Formula; Space group; Theory; Result
monoclinic Sc6C2O2N; C2/m; r2SCAN; "cell volume V 286.9 Å³; number of formula units Z 2; volume per atom 13.04 Å³"
rhombohedral Pd3Pb2Se2; R-3m; r2SCAN; cell volume V (hexagonal axes, 21 atoms) 458.1 Å³
Ca7Pt2Au2; Imm2; r2SCAN; cell volume V (22 atoms) 596.6 Å³
orthorhombic ordered Zn0.25Cd0.75Se0.5Te0.5; Cmm2; PET-OMat-S (machine-learned potential); "cell volume V 501.1 Å³; number of atoms in the cell 16"
tetragonal CsRbCa2As2; P4mm; PBEsol; "cell volume V 209.5 Å³; number of formula units Z 1"
cubic Ba2NiWS6; Fm-3m; PBEsol; "cell volume V 824.7 Å³; number of formula units Z 4"
orthorhombic InGaTeSe; Ima2; r2SCAN; "cell volume V 458.0 Å³; number of formula units Z 4"
orthorhombic GeSi3O8; Cmmm; TPSS; "cell volume V 200.4 Å³; number of formula units Z 2"
trigonal In2GaAlN4; P3m1; r2SCAN; "cell volume V 105.6 Å³; number of formula units Z 1"
monoclinic ordered In0.5Al0.25Ga0.25Te; Cm; HSE06; "cell volume V 518.2 Å³; number of atoms in the cell 16"
hexagonal MoAl; P6_3/mmc; optB88-vdW; "cell volume V 62.41 Å³; number of formula units Z 2"
tetragonal HfNbZn6; P4/mmm; PBEsol; cell volume V (Z = 1) 121.0 Å³
rhombohedral LaNiSi2; R-3m; MS1; "cell volume V (hexagonal axes, 12 atoms) 217.1 Å³; volume per atom 18.09 Å³"
orthorhombic BaO4Br2; Ccce; MACE-MPA-0+D3(BJ) (machine-learned potential); "cell volume V 576.2 Å³; number of atoms in the cell 28"
monoclinic ordered Hf0.5Zr0.5SSe; P2/m; PET-OMat-S+D3(BJ) (machine-learned potential); "cell volume V 138.4 Å³; number of atoms in the cell 6"
orthorhombic TaWCr2P4; Amm2; optB88-vdW; cell volume V (Z = 2) 223.9 Å³